We ran DFT (r2SCAN) on Co<sub>8</sub>Al (I4/mmm, No. 139) and found that its net magnetization is 1.61 T and its P(E<sub>F</sub>) is -50 %.
We ran r²SCAN+U on Cu<sub>3</sub>Cr(PO<sub>4</sub>)<sub>4</sub> (Pm, No. 6) and found that its net magnetization is 0.12 T.
When C9H10EuN3O9 (P-1) is calculated with r²SCAN+rVV10, the net magnetization is 0.22 T.
When Y<sub>10</sub>CoAl<sub>3</sub> (P6<sub>3</sub>/mmc, No. 194) is calculated with DFT (r2SCAN), the net magnetization is 0.046 T and the P(E<sub>F</sub>) is 23 %.
When Sr<sub>4</sub>Cu (Pm-3m, No. 221) is calculated with DFT (r2SCAN), the net magnetization is 0.007 T and the P(E<sub>F</sub>) is -13 %.
We ran r²SCAN+U+rVV10 on TlYFeCl<sub>6</sub> (C2, No. 5) and found that its net magnetization is 0.18 T.
When NpN<sub>2</sub> (Fm-3m, No. 225) is calculated with DFT (r2SCAN), the net magnetization is 0.33 T and the P(E<sub>F</sub>) is 100 %.
We ran DFT (r2SCAN) on La<sub>3</sub>YMg<sub>4</sub> (P4/mmm, No. 123) and found that its net magnetization is 0.004 T and its P(E<sub>F</sub>) is 5 %.
When V<sub>2</sub>MoIr (P4/mmm, No. 123) is calculated with DFT (r2SCAN), the net magnetization is 0.17 T and the P(E<sub>F</sub>) is 68 %.
We ran DFT (r2SCAN) on La<sub>12</sub>In<sub>3</sub>Al (P4/mmm, No. 123) and found that its net magnetization is 0.061 T and its P(E<sub>F</sub>) is 14 %.
When Cs<sub>2</sub>TlF<sub>6</sub> (Fm-3m, No. 225) is calculated with DFT (r2SCAN), the net magnetization is 0.060 T and the P(E<sub>F</sub>) is -100 %.
We ran DFT (r2SCAN) on La<sub>2</sub>CuPtO<sub>6</sub> (P2<sub>1</sub>/c, No. 14) and found that its net magnetization is 0.092 T.
We ran r²SCAN+U+rVV10 on Li3Tl3CrBr8 (C2/m) and found that its net magnetization is 0.11 T.
We ran r²SCAN+U on Ni<sub>2</sub>V<sub>4</sub>O<sub>9</sub> (Cc, No. 9) and found that its net magnetization is 0.16 T.
We ran DFT (r2SCAN) on FeNi<sub>6</sub>As (P4/mmm, No. 123) and found that its net magnetization is 0.88 T and its P(E<sub>F</sub>) is -47 %.
When ZnSc4N3 (P63/mmc) is calculated with DFT (r2SCAN), the net magnetization is 0.031 T and the P(E<sub>F</sub>) is -42 %.
When ZnNiFe<sub>4</sub>O<sub>8</sub> (R3m, No. 160) is calculated with r²SCAN+U, the net magnetization is 0.94 T. Experimentally, Ni0.5Zn0.5Fe2O4 (alloy, spinel, Fd-3m) has a saturation magnetisation of 0.4946 T (ceramic, at 10 kOe, 1.11% porosity, vibrating sample magnetometer).
When Y<sub>6</sub>Co<sub>2</sub>Al (Immm, No. 71) is calculated with DFT (r2SCAN), the net magnetization is 0.017 T and the P(E<sub>F</sub>) is -11 %.
When Ti<sub>3</sub>CoAl<sub>3</sub>Ge<sub>2</sub> (P-62m, No. 189) is calculated with DFT (r2SCAN), the net magnetization is 0.17 T and the P(E<sub>F</sub>) is 4 %.
When YCu<sub>3</sub>Rh<sub>4</sub>O<sub>12</sub> (Im-3, No. 204) is calculated with r²SCAN+U, the net magnetization is 0.34 T and the P(E<sub>F</sub>) is -87 %.
When CoPd<sub>9</sub>Pt<sub>2</sub> (P4/mmm, No. 123) is calculated with DFT (r2SCAN), the net magnetization is 0.40 T and the P(E<sub>F</sub>) is -52 %.
We ran DFT (r2SCAN) on KPuIrO<sub>6</sub> (C2/m, No. 12) and found that its net magnetization is 0.066 T and its P(E<sub>F</sub>) is 50 %.
We ran DFT (r2SCAN) on NbW<sub>3</sub>Fe<sub>8</sub> (P3m1, No. 156) and found that its net magnetization is 1.52 T and its P(E<sub>F</sub>) is 4 %.
We ran r²SCAN+U on Rb<sub>2</sub>NiRh<sub>3</sub>F<sub>12</sub> (R-3m, No. 166) and found that its net magnetization is 0.042 T and its P(E<sub>F</sub>) is -100 %.
When Ba<sub>10</sub>CuRu<sub>4</sub>O<sub>20</sub> (I4/m, No. 87) is calculated with DFT (r2SCAN), the net magnetization is 0.24 T and the P(E<sub>F</sub>) is -100 %.
When SrRhO3 (Cmcm) is calculated with DFT (r2SCAN), the net magnetization is 0.19 T and the P(E<sub>F</sub>) is -100 %.
When Sr<sub>3</sub>LaMn<sub>4</sub>O<sub>10</sub> (Pm, No. 6) is calculated with r²SCAN+U, the net magnetization is 0.010 T and the P(E<sub>F</sub>) is -6 %.
When PuOBr (P4/nmm) is calculated with r²SCAN+U, the net magnetization is 0.88 T.
We ran DFT (r2SCAN) on Fe<sub>7</sub>Co (Pmmm, No. 47) and found that its net magnetization is 2.55 T and its P(E<sub>F</sub>) is -59 %.
When α-CuMoO<sub>4</sub> is calculated with DFT (r2SCAN), the net magnetization is 0.045 T.
We ran r²SCAN+U on K<sub>2</sub>MnFeCl<sub>6</sub> (I4/m, No. 87) and found that its net magnetization is 0.047 T.
We ran r²SCAN+U on CuCoCrO4 (P4122) and found that its net magnetization is 0.34 T.